Computed values

r2SCAN meta-GGA predicts that Ba4Cu2ZnMoO10 in Fmm2 has a volume of the conventional unit cell of 1065 Å³, a number of atoms in the cell of 72 and a volume per atom of 14.79 Å³.